Within r2SCAN+rVV10, Cl2 Gd1 I1 (C2/m) is found to have a Neel temperature of 2.7 K, a mean-field critical temperature of 7.1 K, an asymptotic Curie temperature of -7.3 K, a magnon energy bandwidth of 0.52 meV, a fastest spin-wave speed of 0.24 km/s and a magnon velocity (minimum) of 0.02 km/s.